{"formula": "Al5Sb3Te3", "sg": "Pmm2", "case": "+0.5% biaxial strain in the (001) plane", "xc": "HSE06", "maximum distance from Te to its first-shell neighbors [Å]": 2.697, "lattice strain perpendicular to the (001) planes [%]": -0.432}
{"formula": "monoclinic MoW2S4Te2", "sg": "Cm, monoclinic", "case": "-2% uniaxial strain along [010]", "xc": "r2SCAN+D3(BJ)", "maximum distance from Te to its first-shell neighbors [Å]": 2.724, "average lateral strain [%]": 0.423}